{"compound": "tetragonal lutetium oxybromide", "space_group": "P4/nmm, #129", "method": "r²SCAN+rVV10", "shortest Lu–O bond length [Å]": 2.17, "shortest Lu–Br bond length [Å]": 3.11}